Computed values

Cmcm YGe3(010) on Fm-3m BaS(100) was studied in r²SCAN+rVV10, where its shortest distance across equals 2.50 Å and its interface dipole equals 1.61 eV.

PdCoO₂(0001) [R3̄m]/MnF₂(101) [P4₂/mnm] was studied in r²SCAN+rVV10, where its shortest distance across equals 2.08 Å and its interface dipole equals -0.24 eV.

Within r²SCAN+rVV10, CoSi(110) [P2₁3]/Cu₂ZnGeS₄(110) [I4̄2m] is found to have a shortest distance across of 2.22 Å and an interface dipole of -0.09 eV.

Within r²SCAN+rVV10, Pnma NiSi(001) on Pm-3m Ca3BiN(110) is found to have a shortest distance across of 1.77 Å and an interface dipole of 3.15 eV.

Within r²SCAN+rVV10, Pm-3m TbHg(110) on Fm-3m PbSe(110) is found to have a shortest distance across of 2.81 Å.

YSb(100) [Fm3̄m]/BAs(110) [F4̄3m] was studied in r²SCAN+rVV10, where its shortest distance across equals 2.51 Å and its interface dipole equals -0.987 eV.

MnPt(110) [P4/mmm]/MoO₃(100) [Pnma] was studied in r²SCAN+rVV10, where its shortest distance across equals 1.95 Å and its interface dipole equals -1.99 eV.

Pnnm OsAs2(010) on F-43m AlP(100), fit 2 was studied in r²SCAN+rVV10, where its shortest distance across equals 2.33 Å.